GeO2 (Cc) by r2SCAN -> strongest infrared line 840 cm-1, strongest infrared line's intensity 391 km/mol, total infrared intensity 1808 km/mol, highest polar longitudinal frequency 1017 cm-1
PdSnSe<sub>3</sub> (C2/m) by r²SCAN+rVV10 and r²SCAN -> strongest infrared line 221 cm-1, strongest infrared line's intensity 237 km/mol, total infrared intensity 448 km/mol, highest polar longitudinal frequency 261 cm-1